Simulation summary

Q: What does r²SCAN give for monoclinic Hg₂CN₂Cl₂ (P2₁/c)?
A: The volume of the unit cell is 570.6 Å³, the number of formula units Z is 4 and the volume per atom is 20.38 Å³.

Q: What does r²SCAN give for tetragonal Al₂AgRu₃Ti₂ (P4/mmm)?
A: The unit cell volume (Z = 1) is 115.8 Å³.

Q: What does r²SCAN give for orthorhombic PbPd₅RhMg₅ (Cmmm)?
A: The unit cell volume is 779.0 Å³ and the number of formula units Z is 4.

Task: estimate the PET-OMat-S (machine-learned potential) result for monoclinic In₂Cu₂Te₃S (C2).
Answer: unit cell volume 456.6 Å³ and number of formula units Z 2